formula, space group, method, result
tetragonal ZnNi2O4, I4_1/a, r2SCAN+U, "r2SCAN+U BTE phonon MFP at 50% thermal conductivity accumulation at 300 K 111.5 nm; 4-phonon to total scattering rate ratio τ_4ph⁻¹/τ_tot⁻¹ for heat-carrying modes (phonon BTE, r2SCAN+U, 300 K) 2.6 %"
monoclinic Gd2MoO6, C2/c, r2SCAN+U, "r2SCAN+U BTE phonon MFP at 50% thermal conductivity accumulation at 300 K 26.2 nm; 4-phonon to total scattering rate ratio τ_4ph⁻¹/τ_tot⁻¹ for heat-carrying modes (phonon BTE, r2SCAN+U, 300 K) 5.0 %"
rhombohedral YCr(BO3)2, R-3, r2SCAN+U, "r2SCAN+U BTE phonon MFP at 50% thermal conductivity accumulation at 300 K 62.8 nm; 4-phonon to total scattering rate ratio τ_4ph⁻¹/τ_tot⁻¹ for heat-carrying modes (phonon BTE, r2SCAN+U, 300 K) 4.0 %"
YMoO3, Pnma, r2SCAN+U, "r2SCAN+U BTE phonon MFP at 50% thermal conductivity accumulation at 300 K 2.8 nm; 4-phonon to total scattering rate ratio τ_4ph⁻¹/τ_tot⁻¹ for heat-carrying modes (phonon BTE, r2SCAN+U, 300 K) 28.0 %"
monoclinic Li2Ni3AlO6, C2, r2SCAN+U, r2SCAN+U BTE phonon MFP at 50% thermal conductivity accumulation at 300 K 48.2 nm; four-phonon contribution to the total scattering of heat-carrying phonons at 300 K (r2SCAN+U) 8.01 %